- kesterite-type copper zinc germanium sulfide: r2SCAN cell volume (16 atoms) 296.5 Å³
- silver bismuth tungstate (AgBiW2O8) (space group C2/m): r²SCANh cell volume (Z = 4) 640.3 Å³
- PbSiGe2 (space group R3m): PBEsol cell volume (hexagonal axes) 312.5 Å³, number of formula units Z 3
- Cs2LiInH6 (space group R-3m): r2SCAN cell volume (hexagonal axes, Z = 6) 1001 Å³
- silver metavanadate (AgVO3) (space group I41): r²SCAN+U cell volume 488.4 Å³, number of formula units Z 8
- Hf2TiC3 (space group Cmmm): PBEsol cell volume (Z = 4) 276.5 Å³
- bismuth zinc oxyborate (Bi2ZnB2O7) (space group Pba2): SCAN cell volume 580.8 Å³, number of atoms in the cell 48
- Sr3NiIrO6 (space group R-3c): PBE+U cell volume (hexagonal axes) 916.7 Å³, number of atoms in the cell 66
- LiNb13O33 (space group C2/m): r2SCAN cell volume (94 atoms) 1324 Å³, volume per atom 14.08 Å³
- Mg5SSe4 (space group I4/mmm): r2SCAN cell volume (20 atoms) 398.5 Å³, volume per atom 19.93 Å³
- Ti3TaTl2C2 (space group P3m1): r2SCAN cell volume (8 atoms) 122.9 Å³
- ScPdAg (space group I4mm): BEEF-vdW cell volume 110.9 Å³, number of formula units Z 2
- CaZn2S3 (space group C2/m): WC cell volume 433.0 Å³, number of atoms in the cell 24
- C13H14CuN2O6 (space group P-1): r²SCAN+rVV10 cell volume (72 atoms) 669.6 Å³
- HfGeSi2O8 (space group Pm): PBEsol cell volume 112.1 Å³, number of atoms in the cell 12
- Nb4Ag3 (space group P6/mmm): PBEsol cell volume 120.8 Å³, number of formula units Z 1
- PbCd2SSe2 (space group P-3m1): revPBE cell volume (6 atoms) 151.7 Å³
- Hf2PdSi2 (space group Immm): PET-OMat-S (machine-learned potential) cell volume (Z = 2) 167.1 Å³, volume per atom 16.71 Å³
- RbKAgO(NO3) (space group P-1): r2SCAN cell volume (Z = 4) 608.3 Å³, volume per atom 19.01 Å³
- GeSiC2 (space group R3m): MACE-MPA-0 (machine-learned potential) cell volume (hexagonal axes) 143.2 Å³, number of formula units Z 3
- ScHf2Ni9 (space group R-3m): r2SCAN cell volume (hexagonal axes, Z = 3) 463.7 Å³
- nickel metaphosphate (NiP2O6) (space group C2/c): r²SCAN+U cell volume 832.3 Å³, number of formula units Z 8
- HfTa2Nb5 (space group Cmmm): r2SCAN cell volume 295.8 Å³, number of formula units Z 2
- BaNaAuF6 (space group C2): HSE03 cell volume (18 atoms) 322.5 Å³
- Y4AuCu2Zn (space group R-3m): PBEsol cell volume (hexagonal axes, 24 atoms) 507.8 Å³
- PbZnSeTe (space group R3m): PBE cell volume (hexagonal axes, Z = 3) 416.8 Å³, volume per atom 34.73 Å³
- Sn2Si3 (space group Imm2): r2SCAN cell volume 511.5 Å³, number of formula units Z 4
- LaCoGe3 (space group I4mm): r²SCAN+rVV10 cell volume (10 atoms) 183.7 Å³, volume per atom 18.37 Å³
- Zn4Te3Se (space group P-43m): PET-OMat-S+D3(BJ) (machine-learned potential) cell volume 214.3 Å³, number of atoms in the cell 8
- Tl2Ag2HgF6 (space group C2/m): r2SCAN cell volume 385.0 Å³, number of formula units Z 2
- ZrTaAlC (space group P-3m1): PET-OMat-S (machine-learned potential) cell volume 127.0 Å³, number of formula units Z 2
- Pt2Al3 (space group P-3m1): PBE cell volume 81.45 Å³, number of atoms in the cell 5, volume per atom 16.29 Å³